Computed values

1. PdCuSe4 [P2/m]: r²SCAN average distance from Se to its 3 nearest neighbors 2.461 Å